Simulation summary

Within r2SCAN+U, Cs$_3$Mo$_2$Cl$_9$ (space group R3m) is found to have a cell volume (hexagonal axes) of 1292 Å³, a number of formula units Z of 3 and a volume per atom of 30.77 Å³.